First-principles data

Na2MgGeCl6 (space group R3) by DFT (r2SCAN) => hole effective mass mh* in the (001) plane 11 m₀, mh* (∥ c) 3.5 m₀
Y2CuFeO6 (space group P21/c, No. 14) by r2SCAN+U => hole eff. mass (15° from ab-plane normal) 0.79 m₀, hole eff. mass (b direction) 1.3 m₀, effective hole mass along a direction 15° from the a axis 1.8 m₀
MnSbPoO6 (space group Cc, No. 9) by r2SCAN+U => hole effective mass mh* at 8° to the [10−1] axis 1.9 m₀, hole eff. mass (b direction) 3.4 m₀, hole effective mass mh* at 25° to the [101] axis 3.9 m₀
FrSmZnSe3 (space group Cmcm, No. 63) by r2SCAN+rVV10 => hole eff. mass (a direction) 0.28 m₀, mh* (∥ c) 2.9 m₀, hole eff. mass (b direction) 4.9 m₀
C4H8O8V (space group Aea2, No. 41) by r2SCAN+U+rVV10 => hole eff. mass (b direction) 48 m₀
Li4HfTiO6 (space group C2) by DFT (r2SCAN) => hole eff. mass (9° from ab-plane normal) 1.2 m₀, effective hole mass along a direction 9° from the a axis 3.1 m₀, hole eff. mass (b direction) 3.8 m₀
C10H6CuN4O4 (space group P21/c, No. 14) by r2SCAN+rVV10 => hole effective mass at 21° from the a* axis 8.8 m₀, hole eff. mass (b direction) 14 m₀
LiRaP (space group Pnma, No. 62) by r2SCAN+rVV10 => hole eff. mass (b direction) 0.52 m₀, hole eff. mass (a direction) 1.1 m₀, mh* (∥ c) 1.2 m₀
C18H21O6P (space group P1) by r2SCAN+rVV10 => hole effective mass mh* at 16° to the [1−11] axis 25 m₀, effective hole mass mh parallel to [11−1] 34 m₀
AuO (space group P21/c, No. 14) by DFT (r2SCAN) => hole eff. mass (2° from ab-plane normal) 0.55 m₀, hole eff. mass (b direction) 0.79 m₀, effective hole mass along a direction 2° from the a axis 2.4 m₀
BaHgNiF6 (space group P-31c) by r2SCAN+U => hole effective mass mh* in the (001) plane 35 m₀
Zn2(PO4)(OH) (space group P-1, No. 2) by DFT (r2SCAN) => hole effective mass mh* at 10° to the [1−11] axis 2.0 m₀, hole effective mass mh* at 18° to the [011] axis 3.9 m₀, hole effective mass mh* at 19° to the [10−1] axis 18 m₀